Formula & Space group & System & Functional & Remark & Result & experiment \\
\hline
PtTiMg & No. 164 & - & r²SCAN & - & states at Fermi level with spin-orbit coupling 0.56 per eV per atom; cohesive energy with spin-orbit coupling 4.58 eV/atom & - \\
HfCrB4 & Pbam & - & r²SCAN & - & plasma frequency 3.53 eV; rms Fermi velocity 3.92 ×10⁵ m/s; resistivity times mean free path 16.9 ×10⁻¹⁶ Ω m²; lowest plasma frequency 3.28 eV; highest plasma frequency 3.88 eV; resistivity times mean free path along best axis 14.0 ×10⁻¹⁶ Ω m² & - \\
HgCdS₂ & No. 33 & - & HSE & - & longest distance from Hg to its first shell of neighbours 2.570 Å & - \\
MgLa on β-Ga2O3(100) & - & - & r²SCAN & - & interface energy -4.99 J/m² & - \\
Cd₃Mg₂Se₅ & No. 36 & - & r2SCAN+rVV10 & - & bulk modulus 52 GPa & - \\
HfScY & No. 63 & - & r²SCAN & - & volume 26 Å³ per atom & - \\
Y6PtSe5 & C2/m & (010) surface, ending in Se over Se and 2 Y & r²SCAN & - & work function 2.7 eV & - \\
Rh₅Dy₈C₁₂ & No. 12 & - & r²SCAN & - & resistivity times mean free path along worst axis 63.5 ×10⁻¹⁶ Ω m² & - \\
RaCaAs2 & P-6m2 & - & r2SCAN+rVV10 & - & states at the Fermi level per eV per atom of its element (Ra 6d) 0.010; states at the Fermi level per eV per atom of its element (Ca 3d) 0.005; states at the Fermi level per eV per atom of its element (As 4s) 0.001; states at the Fermi level per eV per atom of its element (As 4p) 0.022 & - \\
Ba2MoO4 & I4/mmm & - & r²SCAN & without LO-TO splitting & top optical phonon 566 cm⁻¹ & - \\
CoPtO₂ delafossite & - & (0001)-plane biaxial strain: -1.2% & PET-MAD-S 1.6 (machine-learned potential) & - & lowest optical phonon at the zone centre (negative if imaginary) 153.3 cm⁻¹ & - \\
CuAl₂O₄ (copper aluminate) & No. 141 & - & r²SCAN & - & energy above hull 65 meV/atom; cohesive energy 5.72 eV/atom; density 4.62 g/cm³ & CuAl2O4 (spinel, Fd-3m): density = 4.625 g/cm³ (X-ray density) \\
PaFeBiO₅ & No. 15 & - & r2SCAN+U & - & energy above hull 201 meV/atom; density 8.14 g/cm³; formation energy with spin-orbit coupling -2.331 eV/atom & - \\
C₁₄H₁₄N₂O₂S & No. 2 & - & r2SCAN+rVV10 shifted to the HSE06 gap & - & onset of direct absorption at 1 per μm 3.46 eV; calculated onset above band gap 0.01 eV; onset of direct absorption at 10 per μm 3.47 eV; direct absorption at 589 nm 0.00 per μm; efficiency of an ideal solar cell 0.5 μm thick by direct absorption 1.4 % & - \\
SrTl₂O₄ & No. 62 & - & r²SCAN & - & shear modulus 45 GPa; Young's modulus 119 GPa & - \\
Ti₅Sc₃BiO₁₆ & No. 12 & - & r²SCAN & - & density 4.46 g/cm³; energy above competing phases 50 meV/atom; cohesive energy 6.57 eV/atom & - \\